tetragonal Bi<sub>2</sub>OS<sub>2</sub> (P4/nmm) / r2SCAN+D3(BJ) / unit cell volume: 216.5 Å³ / number of formula units Z: 2
cubic CsInH<sub>4</sub> (F-43m) / PET-OMAD-S (machine-learned potential) / cell volume: 515.6 Å³ / number of formula units Z: 4
orthorhombic GeH<sub>3</sub>Br (Cmc2<sub>1</sub>) / MACE-MPA-0+D3(BJ) (machine-learned potential) (remark: doubtful: it relaxed to a cell whose proportions differ from the given one's by over 8%) / cell volume (20 atoms): 375.6 Å³
Mg3Zn3Ga4N8 (C2) / DFT (PBEsol) / conventional cell volume: 421.9 Å³ / number of atoms in the cell: 36